{"formula": "TiRuIrPt", "sg": "Pmmm", "case": "99Ru Mössbauer spectrum", "xc": "DFT-r2SCAN", "δ_IS (Ru, rel. to Ru metal) [mm/s]": -0.15, "ruthenium nuclear quadrupole coupling e²Qq [mm/s]": -0.08, "Ru-site V_zz [×10²¹ V/m²]": -1.04, "asymmetry parameter of the electric field gradient at Ru": 0.88}
{"formula": "intermetallic HfTi2Ru", "sg": "Immm, #71", "case": "Ru-99 Mossbauer data", "xc": "DFT-r2SCAN", "δ_IS (Ru, rel. to Ru metal) [mm/s]": 0.11, "ruthenium nuclear quadrupole coupling e²Qq [mm/s]": 0.18, "Ru-site V_zz [×10²¹ V/m²]": 2.29, "asymmetry parameter of the electric field gradient at Ru": 0.29}
{"formula": "intermetallic MgRuZn4", "sg": "Immm, #71", "case": "Ru-99 Mossbauer data", "xc": "DFT-r2SCAN", "δ_IS (Ru, rel. to Ru metal) [mm/s]": -0.65, "ruthenium nuclear quadrupole coupling e²Qq [mm/s]": 0.28, "Ru-site V_zz [×10²¹ V/m²]": 3.55, "asymmetry parameter of the electric field gradient at Ru": 0.63}
{"formula": "La6RuIr", "sg": "R-3", "case": "99Ru Mössbauer spectrum", "xc": "DFT-r2SCAN", "δ_IS (Ru, rel. to Ru metal) [mm/s]": 0.46, "ruthenium nuclear quadrupole coupling e²Qq [mm/s]": 0.02, "Ru-site V_zz [×10²¹ V/m²]": 0.27, "asymmetry parameter of the electric field gradient at Ru": 0.00}
{"formula": "intermetallic Lu3Ru2Cu", "sg": "P4/mmm, #123", "case": "Ru-99 Mossbauer data", "xc": "DFT-r2SCAN", "δ_IS (Ru, rel. to Ru metal) [mm/s]": -0.17, "ruthenium nuclear quadrupole coupling e²Qq [mm/s]": 0.23, "Ru-site V_zz [×10²¹ V/m²]": 2.94, "asymmetry parameter of the electric field gradient at Ru": 0.00}
{"formula": "LiCuRuF6 (lithium copper ruthenium fluoride)", "sg": "Pc, #7", "case": "Ru-99 Mossbauer data", "xc": "DFT-r2SCAN", "δ_IS (Ru, rel. to Ru metal) [mm/s]": -0.69, "ruthenium nuclear quadrupole coupling e²Qq [mm/s]": -1.30, "Ru-site V_zz [×10²¹ V/m²]": -16.7, "asymmetry parameter of the electric field gradient at Ru": 0.22}
{"formula": "MgRuF6 (magnesium ruthenium fluoride)", "sg": "R-3, #148", "case": "Ru-99 Mossbauer data", "xc": "DFT-r2SCAN", "δ_IS (Ru, rel. to Ru metal) [mm/s]": -0.34, "ruthenium nuclear quadrupole coupling e²Qq [mm/s]": 1.94, "Ru-site V_zz [×10²¹ V/m²]": 25.1, "asymmetry parameter of the electric field gradient at Ru": 0.04}
{"formula": "NpRu2Si2", "sg": "I4/mmm", "case": "99Ru Mössbauer spectrum", "xc": "DFT-r2SCAN", "δ_IS (Ru, rel. to Ru metal) [mm/s]": -0.26, "ruthenium nuclear quadrupole coupling e²Qq [mm/s]": 0.31, "Ru-site V_zz [×10²¹ V/m²]": 4.03, "asymmetry parameter of the electric field gradient at Ru": 0.03}